orthorhombic perovskite KNbO3, P = 2.5 GPa
functional: HSE06+BSE
Eb^exc of the direct-exciton ground state: 0.391 eV
first bright exciton energy EX: 3.983 eV
index of refraction at 589 nm (excitons included): 2.348
expt.: KNbO3 (Amm2) at ambient pressure: refractive index 2.3

Mg5CdO6 in #164, constrained to the Mg5ZnO6 lattice
functional: HSE06+BSE
Eb^exc of the direct-exciton ground state: 0.669 eV
index of refraction at 589 nm (excitons included): 1.911

BaPbMo2O8 in #82
functional: HSE06+BSE
Eb^exc of the direct-exciton ground state: 1.444 eV
first bright exciton energy EX: 3.588 eV
index of refraction at 589 nm (excitons included): 2.179

CaTl2Cl4 in #12
functional: HSE06+BSE
Eb^exc of the direct-exciton ground state: 0.673 eV
index of refraction at 589 nm (excitons included): 2.142

Al2NbVO8 in #51
functional: HSE06+BSE
Eb^exc of the direct-exciton ground state: 1.554 eV
first bright exciton energy EX: 3.424 eV
index of refraction at 589 nm (excitons included): 2.105

Mg4ZnO5 in I4/mmm, at 9 GPa
functional: HSE06+BSE
Eb^exc of the direct-exciton ground state: 0.469 eV
first bright exciton energy EX: 5.597 eV
index of refraction at 589 nm (excitons included): 1.851

NaScGeO4 in I-4
functional: G0W0+BSE
Eb^exc of the direct-exciton ground state: 1.056 eV
index of refraction at 589 nm (excitons included): 1.676

BaGa2B2O7 in #155
functional: HSE06+BSE
Eb^exc of the direct-exciton ground state: 1.382 eV
first bright exciton energy EX: 4.386 eV
index of refraction at 589 nm (excitons included): 1.694